Simulation summary

With r2SCAN meta-GGA, we obtain for orthorhombic AlGe (Imm2, orthorhombic) a bulk modulus K of 67 GPa.
Calculations on rhombohedral Sc7CI12 (R3, rhombohedral) with r2SCAN+rVV10 yield a stiffness matrix element C15 of -1.7 GPa.
With r2SCAN meta-GGA, we obtain for orthorhombic Sc2Ir5B4 (Fmmm, orthorhombic) (remark: metallic, and in good metals electrons carry most of the heat) a Pugh's ratio B/G of 2.02, a speed of sound (longitudinal) of 5.58 km s⁻¹, a shear-wave speed c_s of 3.05 km s⁻¹, an average sound velocity of 3.40 km s⁻¹, a T_D of 429 K and an amorphous limit of the lattice thermal conductivity of 1.2 W/mK.
With r2SCAN shifted to the HSE06 gap, we obtain for monoclinic LiY2NbO6 (P21/c, monoclinic) a direct-transition absorption onset at α = 1 × 10⁴ cm⁻¹ of 5.40 eV, a computed offset of the absorption onset above the band gap of 0.25 eV, a direct-transition absorption onset at α = 10 × 10⁴ cm⁻¹ of 5.52 eV, an α_dir(589 nm) of 0.00 per μm and an ideal PCE at 0.5 μm absorber thickness (direct transitions only) of 0.0 %.
With r2SCAN meta-GGA, we obtain for CsBe2ScAl6V2O18 (R-3m) a crystallographic density D_x of 3.53 g/cm3, an energy relative to the most stable decomposition products of 43 meV/atom and a cohesive energy per atom of 6.22 eV per atom.
Calculations on RbGaS2 (C2/c) with r2SCAN+rVV10 yield a shear modulus of 17.7 GPa, a Young's modulus of elasticity of 45.3 GPa, a Poisson's ratio of 0.28, a crystallographic density D_x of 3.51 g/cm3, a hydrostatic bulk modulus of 34.6 GPa and a universal anisotropy index A^U of 0.55.
Calculations on electrons in K2Au2SnS4 (P-1) with r2SCAN + spin-orbit coupling yield a S at carrier concentration 1e+18 cm⁻³ and T = 900 K of -576 μV/K, a S at carrier concentration 1e+19 cm⁻³ and T = 900 K of -379 μV/K, a S at carrier concentration 1e+20 cm⁻³ and T = 900 K of -199 μV/K and a S at carrier concentration 1e+21 cm⁻³ and T = 900 K of -92 μV/K.
With r2SCAN meta-GGA, we obtain for orthorhombic ScB3 (Pmma, orthorhombic) a bulk modulus K of 190 GPa.
With r2SCAN meta-GGA, we obtain for tetragonal MgTi4Rh5 (P4/mmm, tetragonal) an optical reflectivity R at 450 nm of 48 %, an optical reflectivity R at 550 nm of 44 %, an optical reflectivity R at 633 nm of 45 % and an optical reflectivity R at 650 nm of 45 %.
With r2SCAN+rVV10, we obtain for hexagonal Nd5Bi3 (P63/mcm, hexagonal) a real part of the dielectric function at 633 nm of 4.7 and an imaginary permittivity ε″ at 633 nm of 12.
With r2SCAN + spin-orbit coupling, we obtain for electrons in YAuO2 (R-3m) a S at carrier concentration 1e+18 cm⁻³ and T = 300 K of -503 μV/K, a S at carrier concentration 1e+19 cm⁻³ and T = 300 K of -308 μV/K, a S at carrier concentration 1e+20 cm⁻³ and T = 300 K of -131 μV/K and a S at carrier concentration 1e+21 cm⁻³ and T = 300 K of -34 μV/K.
Calculations on tetragonal LaNiBi2 (P4/nmm, tetragonal) with r2SCAN+rVV10 yield a bare conduction-electron plasma energy E_p of 4.02 eV, a minimum Drude plasma frequency over polarization directions of 2.23 eV, a lowest bulk plasmon energy of 13.70 eV, a total solar absorptance of an opaque surface of 43 %, a light transmittance τ_v of a 10 nm layer of 35 % and a spectral width of the hyperbolic regime of 0.00 eV.
Calculations on rhombohedral Cs2BaBe2F8 (R-3m, rhombohedral) with r2SCAN meta-GGA yield a heat of formation of -3.6 eV per atom.
With r2SCAN meta-GGA, we obtain for the tetragonal Co6AlSi (101) surface (P4/mmm, tetragonal) an E_surf of 2.5 J m⁻².
Calculations on tetragonal NiRhP (P4/nmm, tetragonal) with r2SCAN meta-GGA yield a F_vib(50 K) of 43 meV/atom, a F_vib(100 K) of 41 meV/atom, a F_vib(200 K) of 28 meV/atom, a F_vib(298 K) of 5 meV/atom, a F_vib(600 K) of -106 meV/atom and a F_vib(1000 K) of -311 meV/atom.
With r2SCAN+rVV10, we obtain for Fr2AgBi (Cmcm) a modulus of the bismuth nuclear quadrupole coupling e²Qq/h of 233 MHz and a highest pure quadrupole resonance frequency of bismuth of 36.9 MHz.